Computed values

r2SCAN+rVV10 run on SrHgSn [P3m1] finished: net moment = 0.00 μB/formula unit
GGA-PBE run on Sc3Nb3Ni10B4 [Amm2] finished: net moment = 0.00 μB/formula unit
r2SCAN+rVV10 run on K2SbAsF10 [P-1] finished: net moment = 0.00 μB/formula unit
r²SCAN run on La2ZnSb4 [I-4m2] finished: net moment = 0.00 μB/formula unit